1. CGe4Si4Sn in R3m: PET-OMAD-S (machine-learned potential) unit cell volume (hexagonal axes) 602.8 Å³, number of formula units Z 3, volume per atom 20.09 Å³
2. LaZrPd2Ge2 in P-3m1: optPBE-vdW unit cell volume 123.1 Å³, number of atoms in the cell 6